Formula, Symmetry, Case, Method, Result
Pr2SiO4Te, Pbcm, at 600 K, r²SCAN, lattice thermal conductivity 1.5 W/m·K; lattice thermal conductivity without isotope scattering 1.5 W/m·K; polycrystalline lattice thermal conductivity (100 nm grain size) 1.3 W/m·K; lattice thermal diffusivity α_L 0.65 mm²/s; isochoric heat capacity per unit volume 2.32 MJ/(m³ K); heat-capacity-weighted anharmonic linewidth-to-frequency ratio in percent 3.4
La2NTeF, I-4m2, at 300 K, r²SCAN, a-axis phonon thermal conductivity κ_ph 5.0 W/m·K; lattice thermal conductivity along [010] 5.0 W/m·K; lattice thermal conductivity κ_l in the c direction 2.0 W/m·K
KPdZrF7, Pnna, at 300 K, r²SCAN, lattice thermal conductivity 0.95 W/m·K; lattice thermal conductivity without isotope scattering 0.96 W/m·K; polycrystalline lattice thermal conductivity (100 nm grain size) 0.92 W/m·K; lattice thermal diffusivity α_L 0.38 mm²/s; isochoric heat capacity per unit volume 2.48 MJ/(m³ K); heat-capacity-weighted anharmonic linewidth-to-frequency ratio in percent 7.1
Ca2CoNbO6, P21/c, at 300 K, r2SCAN+U, a-axis phonon thermal conductivity κ_ph 8.1 W/m·K; lattice thermal conductivity along [010] 7.6 W/m·K; lattice thermal conductivity κ_l in the c direction 8.0 W/m·K
MnInCrS4, Imma, at 600 K, r²SCAN, lattice thermal conductivity 4.1 W/m·K; lattice thermal conductivity without isotope scattering 4.1 W/m·K; polycrystalline lattice thermal conductivity (100 nm grain size) 2.4 W/m·K; lattice thermal diffusivity α_L 2.0 mm²/s; isochoric heat capacity per unit volume 1.99 MJ/(m³ K); heat-capacity-weighted anharmonic linewidth-to-frequency ratio in percent 2.7
Mg2MnF6, P-31m, at 300 K, r2SCAN+U, lattice thermal conductivity 8.1 W/m·K; lattice thermal conductivity without isotope scattering 8.2 W/m·K; polycrystalline lattice thermal conductivity (100 nm grain size) 6.1 W/m·K; lattice thermal diffusivity α_L 2.7 mm²/s; isochoric heat capacity per unit volume 2.98 MJ/(m³ K); heat-capacity-weighted anharmonic linewidth-to-frequency ratio in percent 1.7
Ba3Ta2VO9, P-3m1, at 300 K, r2SCAN+U, a-axis phonon thermal conductivity κ_ph 7.6 W/m·K; lattice thermal conductivity along [010] 7.6 W/m·K; lattice thermal conductivity κ_l in the c direction 6.5 W/m·K
FeAlTiO5, Cmc21, at 600 K, r2SCAN+U, a-axis phonon thermal conductivity κ_ph 5.2 W/m·K; lattice thermal conductivity along [010] 4.9 W/m·K; lattice thermal conductivity κ_l in the c direction 5.8 W/m·K